Calculated properties

cubic ZrNi₄Sn (space group F4̄3m) by PBEsol+DMFT → electronic heat capacity coefficient γ 21.786 mJ/(mol K²)
orthorhombic Ca₂ZrO₄ (space group Pbam) by r²SCAN, harmonic → ratio of the lowest phonon gap's upper edge to its lower (1 if there is no gap) by r2SCAN 1, zero-point energy by r2SCAN 61.1 meV per atom, vibrational entropy at 298 K by r2SCAN 133.0 J/(mol K)
tetragonal CaBe₂N₂ (space group P4/mbm) by r²SCAN, harmonic → ratio of the lowest phonon gap's upper edge to its lower (1 if there is no gap) by r2SCAN 1, zero-point energy by r2SCAN 98.5 meV per atom, vibrational entropy at 298 K by r2SCAN 69.0 J/(mol K)
orthorhombic iron(III) tantalate (FeTaO₄) (space group Pbcn) by r²SCAN+U → isochoric heat capacity (50 K) 13.8 J/(mol K), isochoric heat capacity (100 K) 42.6 J/(mol K), isochoric heat capacity (200 K) 88.2 J/(mol K), isochoric heat capacity (298 K) 112.8 J/(mol K), isochoric heat capacity (600 K) 138.0 J/(mol K), isochoric heat capacity (1000 K) 145.2 J/(mol K)
VCu2, (101) film, about 10 Å thick ({331} on the underlying cubic axes) by PBEsol+DMFT → electronic heat capacity coefficient γ 10.800 mJ/(mol K²)
tetragonal Ti₄TaIn₃ (space group I4/mmm) by r²SCAN → energy above hull 17 meV/atom, cohesive energy 4.44 eV/atom, states at Fermi level 0.42 per eV per atom, unenhanced Sommerfeld coefficient 7.92 mJ/(mol K²), density 8.08 g/cm³, formation energy with spin-orbit coupling -0.207 eV/atom
tetragonal TaNbCrFe (space group P4mm) by r²SCAN → energy above hull 95 meV/atom, cohesive energy 5.59 eV/atom, states at Fermi level 0.67 per eV per atom, unenhanced Sommerfeld coefficient 6.28 mJ/(mol K²), density 10.88 g/cm³, formation energy with spin-orbit coupling 0.042 eV/atom
amorphous Al40Hf30Si30 oxide by r²SCAN+rVV10 (remark: a learned potential made the glass) → vibrational entropy at 300 K 1.91 k_B per atom, zero-point energy 87.8 meV/atom
monoclinic Tb₅Te₇ (space group C2/m) by r²SCAN+rVV10, harmonic → top of the phonon spectrum by r2SCAN 171 cm⁻¹, vibrational entropy at 298 K by r2SCAN 554 J/(mol K), most imaginary phonon (negative, or 0 if there is none) by r2SCAN 0 cm⁻¹, root-mean-square displacement of Te along one axis at 0 K by r2SCAN 0.04 Å, mean frequency of Te's vibrations by r2SCAN 104 cm⁻¹, mean force constant of Te by r2SCAN 92 N/m
cubic TiPdNiAl (space group F4̄3m) by PBEsol+DMFT → electronic heat capacity coefficient γ 10.012 mJ/(mol K²)
tetragonal Sc₂Pd₂Bi (space group P4/mbm) by r²SCAN → energy above hull 91 meV/atom, cohesive energy 4.53 eV/atom, states at Fermi level 0.56 per eV per atom, unenhanced Sommerfeld coefficient 6.55 mJ/(mol K²), density 8.59 g/cm³, formation energy with spin-orbit coupling -0.789 eV/atom
tetragonal Fe₄Ga (space group I4/m) by PBEsol+DMFT → electronic heat capacity coefficient γ 106.75 mJ/(mol K²)
monoclinic TaB₃ (space group C2/m) by r²SCAN → energy above hull 130 meV/atom, cohesive energy 7.11 eV/atom, states at Fermi level 0.19 per eV per atom, unenhanced Sommerfeld coefficient 1.84 mJ/(mol K²), density 10.35 g/cm³, formation energy with spin-orbit coupling -0.470 eV/atom
hexagonal La₃TiSb₅ (space group P6₃/mcm) by r²SCAN+rVV10 → vibrational entropy (50 K) 54.0 J/(mol K), vibrational entropy (100 K) 153.0 J/(mol K), vibrational entropy (200 K) 289.8 J/(mol K), vibrational entropy (298 K) 375.3 J/(mol K), vibrational entropy (600 K) 530.1 J/(mol K), vibrational entropy (1000 K) 644.4 J/(mol K)
Sc₂NiAs, slab model of the (010) surface, ~9 Å thick, indexed on the ordered crystal's axes, outermost Ni replaced by Pt by PBEsol+DMFT → electronic heat capacity coefficient γ 10.644 mJ/(mol K²)
orthorhombic Mg₂Ni₂Al (space group Immm) by PBEsol+DMFT → electronic heat capacity coefficient γ 5.920 mJ/(mol K²)